First-principles data

According to r2SCAN+rVV10, CsPu2Br6 (C2/m) has a modulus of the Pu atomic spin moment with SO coupling of 5.02 μB and a total spin moment (SOC included) of 10.72 μB per formula unit.
According to r2SCAN+SOC, Sr2PH (P21/c) has a spin splitting ΔE_VB of 0.00 meV, a VB spin-splitting coefficient α of 0.00 eV Å, a spin-orbit-induced spin splitting in the conduction band of 0.00 meV and a spin-splitting coefficient α_CB of 0.00 eV Å.
At the r2SCAN+rVV10 level, monoclinic PTeSe3 (P21/c) shows a phonon free energy F_ph(50 K) of 29 meV/atom, a phonon free energy F_ph(100 K) of 21 meV/atom, a phonon free energy F_ph(200 K) of -6 meV/atom, a phonon free energy F_ph(298 K) of -43 meV/atom, a phonon free energy F_ph(600 K) of -201 meV/atom and a phonon free energy F_ph(1000 K) of -469 meV/atom.
According to DFT-r2SCAN, tetragonal Ca2ScPd9 (P4/mmm) has a g(E_F) of 0.67 per eV per atom.
At the DFT-PBEsol level, dilute-limit Cr incorporation in orthorhombic Zr4N (Cmce) shows an enthalpy of dissolution per Cr atom of 1.70 eV, a dissolution energy of chromium at saturation of 1.76 eV and a relaxation volume of the Cr solute of -8.9 Å^3.
According to HISS, a two-dimensional (2D) nanosheet of monoclinic YClBr2 (C2/m) (number of layers: 1) has a conduction band minimum below the vacuum level of 2.92 eV.
According to DFT-r2SCAN, orthorhombic MgCu3Au4 (Pmma) has a real permittivity ε′ at 633 nm of -13 and an Im(ε) at 633 nm of 7.7.
According to DFT-r2SCAN, tetragonal Ti5NbSn2 (I4/mmm) has a net spin moment of 0.30 μB/atom.
At the DFT-HSE06 level, orthorhombic P2O3 (phosphorus(III) oxide) (Fdd2) shows a computed smallest direct gap of 5.417 eV.
According to DFT (LDA), monoclinic ordered GaSe0.25S0.75 (Cm) has a computed smallest direct gap of 1.181 eV.
At the r2SCAN+rVV10 level, trigonal Ho3AsSeS (P3m1) shows a middle principal plasma frequency normalised by the highest of 1, a flat-surface absorptance averaged over the solar spectrum of 43 %, a visible light transmittance of a film 10 nm thick of 79 %, a quasi-static Q_LSPR (−ε_1/ε_2) at 633 nm of 0.67, an optical reflectivity at a wavelength of 633 nm of 38 % and a variation of reflectance R with polarisation at 633 nm of 20 points.
According to DFT-r2SCAN, tetragonal V8Zn (I4/mmm) has a D_calc of 6.47 g/cm3.